First-principles data

r²SCAN+rVV10 predicts that pyrite-type PdSb2 has a plasma energy along the a direction of 2.85 eV, a plasma frequency along the b axis of 2.85 eV, a plasma energy along the c direction of 2.85 eV and a maximum plasma frequency over all directions of 2.85 eV.
r²SCAN+rVV10 predicts that Ba2BiMgO6 (Fm-3m, cubic) has a plasma energy along the a direction of 1.54 eV, a plasma frequency along the b axis of 1.54 eV, a plasma energy along the c direction of 1.54 eV and a maximum plasma frequency over all directions of 1.54 eV.